DFT results

According to r2SCAN meta-GGA, Sr3GeO5 (I4cm, tetragonal) has a calculated energy gap of the non-polar reference of 3.43 eV.

According to r2SCAN+rVV10, ordered Hg0.5Cd0.5S (Pna21, orthorhombic) has a calculated energy gap of the non-polar reference of 0.50 eV.